Simulation summary

When AcMnIO6 (space group P312) is calculated with r2SCAN, the electron DOS mass m_de is 0.62 m_e, the effective conduction band density of states (300 K) is 1.2e+19 per cm³, the E(next same-spin CB) − E(lowest CB) is 0.69 eV, the valence-band hole effective mass is 20 m_e, the density of states effective mass of holes is 14 m_e and the effective density of states in the valence band at 300 K is 1.4e+21 per cm³.

We ran r2SCAN on orthorhombic SrNi2P4 (space group Fddd) and found that its mean linear expansion coefficient α at 1000 K is 12.6 ppm/K.

When Rb2Hg2PdI4 (space group I4/mmm) is calculated with HSE06, the computed bandgap energy is 0.35 eV.

We ran r²SCAN+rVV10 with HSE06 band edges on F substituting for Te (FTe) in monoclinic BiSb7Te12 (space group C2/m) (site 8j at 0.03 0.38 0.35, in the growth that favours it most) and found that its defect formation energy at the valence band maximum (q = +1) is 1.00 eV and its defect formation energy at the valence band maximum (q = -1) is 1.74 eV.

We ran r2SCAN on tetragonal HfZr2Pt (space group P4/mmm) and found that its average volume per atom is 20.4 Å3/atom.

We ran r2SCAN on monoclinic Sr2Pd6As (space group C2/m) and found that its 450 nm reflectance is 46 %, its 550 nm reflectance is 48 %, its 633 nm reflectance is 52 % and its 650 nm reflectance is 53 %.

When CaSnGeO5 (space group C2/c) is calculated with r2SCAN (remark: elastically unstable), the stiffness matrix element C46 is 44.9 GPa.

When diffusion of interstitial Cl in zincblende cadmium telluride (singly positive) is calculated with r2SCAN (remark: this method missed its lab check), the migration energy for three-dimensional diffusion is 0.56 eV.

When monoclinic K3Sc2USe6 (space group C2/m) is calculated with r²SCAN+rVV10, the principal EFG component V_zz at the Sc site is 0.118 ×10²¹ V/m², the asymmetry parameter η of the Sc EFG tensor is 0.41, the Sc quadrupolar coupling magnitude is 0.628 MHz and the frequency of the uppermost Sc NQR line is 0.132 MHz.

When rhombohedral InB4NAs4 (space group R3m) is calculated with PBEsol, the minimum optical phonon frequency ω_min at the Γ point (imaginary modes negative) is 63.63 cm^-1.

When cubic Ni3RhSe4 (space group P-43m) is calculated with r2SCAN, the imaginary dielectric function ε_2 (interband only) at 0.5 eV is 60, the imaginary dielectric function ε_2 (interband only) at 0.75 eV is 54, the imaginary dielectric function ε_2 (interband only) at 1 eV is 42, the imaginary dielectric function ε_2 (interband only) at 1.25 eV is 28, the imaginary dielectric function ε_2 (interband only) at 1.5 eV is 26 and the imaginary dielectric function ε_2 (interband only) at 2 eV is 12.

We ran r2SCAN on Mg3Zn11 (space group Immm) and found that its 450 nm reflectance is 81 %, its 550 nm reflectance is 78 %, its 633 nm reflectance is 74 % and its 650 nm reflectance is 74 %.